formula; space group; case; theory; remark; substitutional energy [eV]
D022 NbAl3; -; Pt_Nb, 1 out of 9; DFT (r2SCAN); -; 0.8
SnGe5Si8; Imm2; C substituting for Ge (site 3 of 5), 1 in 10; DFT (r2SCAN); doubtful; 1.8